At the DFT-HSE06 level, the (11-1) surface of Zn2Si2As3P (space group C2) (ending in ZnSiAsP over SiAs, from the bulk band edges) shows an E_vac − E_CBM of 3.74 eV.
At the DFT-r2SCAN level, the (101) surface of AgZn2InS4 (space group I-42m) (ending in half a plane of Ag over S, from the bulk band edges) shows an E_vac − E_CBM of 4.49 eV.
At the DFT-HSE06 level, a Fr5HF4(001) slab (space group #87) (9.2 Å film) shows an E_vac − E_CBM of 0.60 eV.
At the DFT-r2SCAN level, a half-Heusler TbNiSb(110) slab (TbNiSb termination above TbNiSb, from the bulk band edges) (remark: 4f levels left out) shows an E_vac − E_CBM of 3.29 eV.
At the MS-B86bl level, an atomically thin sheet of TiSn4S5Se5 shows an E_vac − E_CBM of 5.46 eV.
According to SOGGA, a Cs2AgCuBr6(100) slab (space group #139) (14.8 Å film) has an E_vac − E_CBM of 5.54 eV.
At the DFT-HSE06 level, a Cu4NiSi2S7(-111) slab (space group #1) (Cu termination above S and SiS, from the bulk band edges) shows an E_vac − E_CBM of 4.52 eV.
According to DFT-HSE06, the (011) surface of Ag2ZnAlF7 (space group Imma) (ending in F over F and 2 F, from the bulk band edges) has an E_vac − E_CBM of 5.07 eV.